Simulation summary

InGaSeTe [Cm]; PBE+D3(BJ); unit cell volume: 485.9 Å³; number of formula units Z: 4; volume per atom: 30.37 Å³
HfZr<sub>3</sub>O<sub>8</sub> [Pmm2]; DFT (PBEsol); cell volume V: 132.2 Å³; number of formula units Z: 1
Hf3SiO8 [P-43m]; r²SCAN+rVV10; volume of the conventional unit cell (Z = 1): 124.1 Å³
B2PSb [Pmc21]; HSE06 hybrid DFT; unit-cell volume (Z = 2): 115.3 Å³
TaAg<sub>4</sub> [I4/m]; r²SCAN+SOC; volume of the conventional unit cell (10 atoms): 171.0 Å³
TlTa(PO<sub>4</sub>)<sub>2</sub> [P-3m1]; r2SCAN meta-GGA; volume of the conventional unit cell: 193.2 Å³; number of formula units Z: 1
Sc3YO6 [P3m1]; DFT (PBEsol); conventional cell volume: 114.3 Å³; number of atoms in the cell: 10; volume per atom: 11.43 Å³
BaZn [Pm-3m]; PET-OMat-S (machine-learned potential); unit cell volume: 70.17 Å³; number of formula units Z: 1
Na<sub>3</sub>OsO<sub>6</sub> [P2<sub>1</sub>]; r2SCAN meta-GGA; unit cell volume: 254.8 Å³; number of atoms in the cell: 20
RbCoO<sub>2</sub> [P2<sub>1</sub>2<sub>1</sub>2<sub>1</sub>]; r²SCAN+U; unit cell volume (16 atoms): 261.4 Å³
TaW<sub>2</sub>Mo<sub>3</sub>Co<sub>7</sub> [R3m]; DFT (PBEsol); unit cell volume (hexagonal axes): 486.5 Å³; number of formula units Z: 3
V<sub>3</sub>Cr<sub>2</sub>Ru [P4/mmm]; r²SCAN+rVV10; cell volume V (6 atoms): 74.63 Å³; volume per atom: 12.44 Å³
Fe2PtNi [I4/mmm]; r2SCAN meta-GGA; conventional cell volume (8 atoms): 100.7 Å³
Ca2CdIn [P4/mmm]; DFT (PBEsol); volume of the conventional unit cell (4 atoms): 108.0 Å³; volume per atom: 27.00 Å³
YAuGe [P6<sub>3</sub>mc]; BLYP; unit cell volume: 135.3 Å³; number of formula units Z: 2; volume per atom: 22.55 Å³
WO<sub>2</sub> [P2<sub>1</sub>/c]; DFT (PBEsol); unit cell volume (Z = 4): 119.0 Å³; volume per atom: 9.915 Å³
IrAsS<sub>3</sub> [P6<sub>3</sub>mc]; r²SCAN+rVV10; cell volume: 183.4 Å³; number of atoms in the cell: 10
AgMg<sub>2</sub>GaO<sub>4</sub> [I-42m]; SOGGA; unit cell volume: 200.3 Å³; number of formula units Z: 2
SrPbO<sub>2</sub> [Pmmn]; r²SCAN+rVV10; volume of the unit cell: 166.3 Å³; number of atoms in the cell: 8
FeGaGe<sub>2</sub> [P-3m1]; r2SCAN meta-GGA; volume of the conventional unit cell (4 atoms): 67.32 Å³
Ni<sub>3</sub>GeV<sub>4</sub>O<sub>16</sub> [P2/m]; r²SCAN+U; volume of the conventional unit cell: 270.5 Å³; number of formula units Z: 1
CdZn<sub>2</sub>Te<sub>3</sub> [Cc]; DFT-LDA; cell volume V: 707.3 Å³; number of atoms in the cell: 24
Rb<sub>2</sub>TiF<sub>8</sub> [C2/m]; r2SCAN meta-GGA; unit cell volume: 394.7 Å³; number of formula units Z: 2
Ni2AuIn [P4/mmm]; OFR2; unit cell volume (4 atoms): 56.72 Å³